Simulation summary

| Formula | Symmetry | Theory | Conventional cell volume [Å³] | Number of atoms in the cell |
|---|---|---|---|---|
| LaYAc2Sb2 | P-4m2, no. 115 | GGA-PBEsol | 199.0 | 6 |